Simulation summary

Compound	Symmetry	Theory	Result
monoclinic Ba₂LaTeO₆	C2/m	hybrid DFT (HSE06)	largest unsigned sphere-projected magnetic moment among tellurium sites 0.14 μB; largest unsigned sphere-projected magnetic moment among oxygen sites 0.12 μB
NaNiRhCl6	P-31c	hybrid DFT (HSE06)	largest unsigned sphere-projected magnetic moment among nickel sites 1.70 μB